Computed values

Crystal	Space group	Theory	Result
orthorhombic RbInOSe	Pmc2_1	r²SCAN+rVV10	cell volume 227.2 Å³; number of formula units Z 2
Hg3Zn3Se2S4	P-4m2	r²SCAN+rVV10	cell volume V (Z = 1) 279.5 Å³
tetragonal zinc tin oxide (ZnSnO2)	P4mm	DFT (LDA)	unit cell volume 231.0 Å³; number of formula units Z 4; volume per atom 14.44 Å³
monoclinic CsPHSe3	C2/m	r²SCAN+rVV10	unit cell volume 653.0 Å³; number of atoms in the cell 24
orthorhombic Ga2Al2PAs3	Amm2	DFT-PBEsol	cell volume V 353.9 Å³; number of formula units Z 2
tetragonal barium lead iron oxide (Ba2PbFeO6)	I4mm	DFT (r2SCAN)	volume of the unit cell 567.2 Å³; number of atoms in the cell 40
orthorhombic tantalum niobium silicide (Ta2NbSi6)	C222	MACE-MPA-0 (machine-learned potential)	volume of the unit cell (18 atoms) 261.4 Å³
orthorhombic NbAu intermetallic	Pmma	DFT (LDA)	unit cell volume 66.32 Å³; number of atoms in the cell 4